DFT results

At the r2SCAN level, Co3Pd in Pmmn, no. 59 (remark: doubtful: it includes the strain energy of another functional's geometry) shows a formation energy of 0.01 eV/atom.
At the r2SCAN+U level, CsRb2U2O7 in Cmcm shows a formation energy of -2.90 eV/atom.